{"formula": "CsLiB2C14", "sg": "Amm2, orthorhombic", "xc": "DFT-r2SCAN", "ρ_calc [g/cm^3]": 2.52, "cohesive energy E_c [eV/atom]": 6.86}
{"formula": "Ca2ZnAl3", "sg": "Cm, monoclinic", "xc": "DFT-r2SCAN", "bulk modulus B [GPa]": 54}
{"formula": "La2RuAgIn", "sg": "P2_1/m, monoclinic", "xc": "DFT-r2SCAN", "occupation n_5d per La atom": 2.1, "normalized first moment of the occupied La 5d projected density of states about E_F [eV]": -1.96, "occupation n_4f per La atom": 0.2, "normalized first moment of the occupied La 4f projected density of states about E_F [eV]": -1.56, "occupation n_4d per Ru atom": 7.4, "normalized first moment of the occupied Ru 4d projected density of states about E_F [eV]": -1.99}
{"formula": "C-terminated WC (0001) with a Cr (110) overlayer", "xc": "r²SCAN+rVV10", "work of separation [J m⁻²]": 7.33, "W_ad (capped at 2γ_metal) [J m⁻²]": 6.27, "equilibrium wetting angle θ_eq [deg]": 0, "interfacial distance [Å]": 1.29}
{"formula": "Sb4O5F2", "sg": "P21", "xc": "r²SCAN+rVV10", "energy above the hull (EAH) [meV per atom]": 38, "cohesive energy E_c [eV/atom]": 4.15, "ρ_calc [g/cm^3]": 5.20, "formation energy per atom including spin-orbit coupling [eV/atom]": -1.668}
{"formula": "CaPtGa", "sg": "Pnma, orthorhombic", "xc": "DFT-r2SCAN", "volume-normalized absorption cross section of a small nanosphere in water (400–700 nm) [μm²/μm³]": 22, "volume-normalized absorption cross section of a small nanosphere in water (700–1350 nm) [μm²/μm³]": 7.2}
{"formula": "SnGe5C2", "sg": "P1", "case": "neutral Sn vacancy, 32-atom cell, from the pure elements", "xc": "DFT-PBEsol", "formation enthalpy [eV]": 2.6}
{"formula": "BaSc2O(BO3)2", "sg": "R32", "xc": "DFT-r2SCAN", "α_e": 3.05, "electron polaron binding energy E_p [meV]": 180, "m*_pol (electron) [mₑ]": 1.2, "hole Fröhlich coupling constant": 7.11, "effective longitudinal optical phonon frequency [meV]": 57}